Within DFT-r2SCAN, NpRu2Si2 (I4/mmm) is found to have a conventional cell volume (10 atoms) of 167.7 Å³.
yttrium(III) selenide (Fddd) was studied in DFT-PBE, where its volume of the unit cell equals 2344 Å³ and its number of formula units Z equals 16.
Within DFT-r2SCAN, CuBi3O6 (P2/m) is found to have a cell volume of 146.0 Å³ and a number of atoms in the cell of 10.
Sr2SbAs (P31m) was studied in DFT-r2SCAN, where its unit cell volume equals 410.8 Å³ and its number of atoms in the cell equals 12.
Within DFT-PBEsol, strontium gallate (P2_1/m) is found to have a unit cell volume (Z = 2) of 169.1 Å³.
FrRbVSe3 (C2/m) was studied in r²SCAN+rVV10, where its unit cell volume equals 850.3 Å³, its number of atoms in the cell equals 24 and its volume per atom equals 35.43 Å³.
ordered Hf0.5Zr0.5STe (Cm) was studied in rev-vdW-DF2, where its conventional cell volume (12 atoms) equals 320.6 Å³.
Within r²SCAN+rVV10, Cs2In2Br5 (Ima2) is found to have a conventional cell volume of 1461 Å³ and a number of atoms in the cell of 36.
CuNb2HS4 (Pmma) was studied in HSE06+D3, where its conventional cell volume equals 236.0 Å³ and its number of atoms in the cell equals 16.
Within CHGNet 0.3.0 (machine-learned potential), Ca2VN3 (C2/c) is found to have a cell volume of 684.7 Å³ and a number of formula units Z of 8.
Cu3Al2InO6 (C2/m) was studied in DFT-PBEsol, where its cell volume V (24 atoms) equals 266.0 Å³.
CsMnI3 (P63/mmc) was studied in DFT-r2SCAN, where its cell volume V (Z = 2) equals 412.7 Å³ and its volume per atom equals 41.27 Å³.
Within DFT-r2SCAN, RuNiCu5Al (Pmm2) is found to have a unit-cell volume (8 atoms) of 95.56 Å³.
Within Stillinger-Weber (force field), Zn4S3Te (Amm2) is found to have a conventional cell volume of 355.5 Å³ and a number of atoms in the cell of 16.
Within PET-OMat-S (machine-learned potential), Pt2PdCoSi4 (Pm) is found to have a volume of the unit cell of 114.8 Å³, a number of atoms in the cell of 8 and a volume per atom of 14.35 Å³.
Al2NP (R3m) was studied in DFT-PBEsol, where its cell volume (hexagonal axes, 12 atoms) equals 179.3 Å³.
Within DFT-r2SCAN, Au4Al5Ga3 (P-43m) is found to have a cell volume V of 218.5 Å³, a number of formula units Z of 1 and a volume per atom of 18.21 Å³.
lithium tetracyanoborate (P-43m) was studied in DFT-PBEsol, where its cell volume (10 atoms) equals 166.2 Å³.
GeReF8 (P4/mbm) was studied in r²SCAN+rVV10, where its unit cell volume (Z = 2) equals 235.2 Å³.
Within r²SCAN+rVV10, BaIn2Te4 (P4/nbm) is found to have a volume of the conventional unit cell of 524.3 Å³ and a number of atoms in the cell of 14.
Within DFT-PBE, ScCrB4 (Pmmm) is found to have a cell volume of 52.27 Å³ and a number of formula units Z of 1.
Within DFT-PBEsol, strontium metasilicate (P2_12_12_1) is found to have a unit cell volume (20 atoms) of 280.5 Å³ and a volume per atom of 14.03 Å³.
Zr5Zn (P-62m) was studied in DFT-PBEsol, where its cell volume equals 125.6 Å³ and its number of formula units Z equals 1.
Within r²SCAN+rVV10, kawazulite (Bi2Te2Se) is found to have a volume of the conventional unit cell (hexagonal axes, Z = 3) of 495.9 Å³.
V2Rh3 (Immm) was studied in DFT-r2SCAN, where its unit cell volume (10 atoms) equals 135.8 Å³.
Within PBE+D3(BJ), lithium tetraiodoindate (P-3m1) is found to have a unit cell volume (12 atoms) of 385.5 Å³.
Within r²SCAN0, Rb5Li6B11O22 (C2) is found to have a volume of the unit cell of 1073 Å³ and a number of atoms in the cell of 88.
K2PtSi2 (P-3m1) was studied in DFT-r2SCAN, where its cell volume (Z = 1) equals 186.3 Å³ and its volume per atom equals 37.26 Å³.
Ra2Ge (Fm-3m) was studied in DFT-r2SCAN, where its volume of the conventional unit cell equals 562.6 Å³, its number of formula units Z equals 4 and its volume per atom equals 46.88 Å³.
TiNb2Mo9 (Immm) was studied in HSEsol, where its unit cell volume (24 atoms) equals 370.5 Å³.
Sr4NiAu (P2_1/c) was studied in DFT-r2SCAN, where its unit-cell volume (24 atoms) equals 899.8 Å³.
Cr5Si (Cmmm) was studied in DFT-PBEsol, where its unit cell volume equals 133.8 Å³ and its number of formula units Z equals 2.